Within DD-RSH-CAM with spin-orbit coupling, HgRbCs2H4F in I4/mcm is found to have a calculated band gap of 5.9 eV.
Within r2SCAN+rVV10, TaNaCs2Te4 in I-42m is found to have a density of 5.00 g/cm³ and a cohesive energy of 3.53 eV/atom.
Within r2SCAN+rVV10, WTlF7 in R3 is found to have a bulk modulus of 27 GPa.
Within r2SCAN, LiRhPdGe in F-43m is found to have a phonon-limited resistivity at 300 K of 9 μΩ cm.
Within r2SCAN+U, KYCo2O5 in P2/c is found to have a volume of 14 Å³/atom.
Within r2SCAN, LaLiGeS4 in P21/m is found to have a formation energy of -1.4 eV/atom.
Al2Sr3Si2 in Immm was studied in r2SCAN, where its density equals 3.16 g/cm³, its energy above competing phases equals -42 meV/atom, its cohesive energy equals 3.61 eV/atom and its states at Fermi level equals 0.27 per eV per atom.
NbHfSi in Pnma was studied in r2SCAN with the coupling to phonons, where its Sommerfeld coefficient γ in r2SCAN equals 5.13 mJ/(mol K²).